When monoclinic Ta₃V₂S₈ (space group C2/m, no. 12) is calculated with DFT-r2SCAN, the unit cell volume (26 atoms) is 478.2 Å³.
We ran r2SCAN+rVV10 on orthorhombic TiV₂Co (space group Immm, no. 71) and found that its unit cell volume is 103.8 Å³, its number of formula units Z is 2 and its volume per atom is 12.97 Å³.
We ran SevenNet-l3i5 (machine-learned potential) on orthorhombic Ni₂AuIn₃ (space group Cccm, no. 66) and found that its cell volume V (24 atoms) is 467.2 Å³.
When Zr2PdLi3Al2 (space group P3m1) is calculated with MACE-MPA-0 (machine-learned potential), the unit cell volume is 138.3 Å³ and the number of atoms in the cell is 8.
We ran vdW-DF2 on rhombohedral AgAl₄ (space group R3̄m, no. 166) and found that its conventional cell volume (hexagonal axes, Z = 3) is 265.9 Å³.
We ran DFT-PBE on B1 sodium fluoride and found that its cell volume V is 104.9 Å³ and its number of formula units Z is 4.
When tetragonal SrLaGa₄ (space group I4̄m2, no. 119) is calculated with DFT (LDA), the cell volume (12 atoms) is 276.5 Å³.
We ran r2SCAN+U on triclinic HoCr₂O₅ (space group P1̄, no. 2) and found that its cell volume V (16 atoms) is 177.4 Å³.
We ran DFT-PBEsol on tetragonal CaLaS₂F (space group P4/nmm, no. 129) and found that its cell volume V (10 atoms) is 221.1 Å³.
We ran DFT-r2SCAN on tetragonal Sr₂NbZrO₆ (space group P4/mmm, no. 123) and found that its unit cell volume is 137.2 Å³ and its number of atoms in the cell is 10.
We ran DFT-r2SCAN on rhombohedral LaSc₃O₆ (space group R3, no. 146) and found that its unit cell volume (hexagonal axes, 30 atoms) is 381.0 Å³.
When trigonal Hg₃Zn₃SSe₅ (space group P3m1, no. 156) is calculated with Stillinger-Weber (force field), the cell volume V is 298.0 Å³ and the number of formula units Z is 1.